Calculations on Cu2CdO4 in I4_1/a, No. 88 with r2SCAN+U+rVV10 yield a conventional cell volume of 294.8 Å³ and a number of atoms in the cell of 28.
Calculations on ordered ZnSe0.5Te0.5 in P-4m2, No. 115 with PW91 yield a conventional cell volume (4 atoms) of 105.6 Å³.
With rVV10, we obtain for C4H20Cl6Ir2O6 in P-1, No. 2 a conventional cell volume of 421.5 Å³ and a number of formula units Z of 1.
With SevenNet-l3i5 (machine-learned potential), we obtain for Co2Pt3Si10 in I4/mmm, No. 139 a conventional cell volume of 440.9 Å³ and a number of atoms in the cell of 30.
With r²SCAN, we obtain for Nb4Pt5Sn5 in I-4, No. 82 a conventional cell volume (28 atoms) of 604.0 Å³.
With PET-OMat-S (machine-learned potential), we obtain for Ni6Au2Sn9Pb3 in Pm, No. 6 a conventional cell volume (Z = 1) of 424.6 Å³ and a volume per atom of 21.23 Å³.
Calculations on BaPdAlSi2 in I-4m2, No. 119 with PET-OMAD-S (machine-learned potential) yield a conventional cell volume of 196.6 Å³ and a number of atoms in the cell of 10.
With SevenNet-l3i5 (machine-learned potential), we obtain for Ti2Pd3NiGe3 in Amm2, No. 38 a conventional cell volume (Z = 2) of 277.7 Å³.
With rev-vdW-DF2, we obtain for PbHgTe2 in P3m1, No. 156 a conventional cell volume (Z = 2) of 307.7 Å³ and a volume per atom of 38.47 Å³.
With r²SCAN, we obtain for BaLa3 in R-3m, No. 166 a conventional cell volume (hexagonal axes) of 513.4 Å³ and a number of formula units Z of 3.
Calculations on WReSiB in I41/amd with r²SCAN yield a conventional cell volume of 379.2 Å³, a number of formula units Z of 8 and a volume per atom of 11.85 Å³.
Calculations on LiFeP in P4/nmm with GGA-PBE yield a conventional cell volume (Z = 2) of 79.84 Å³.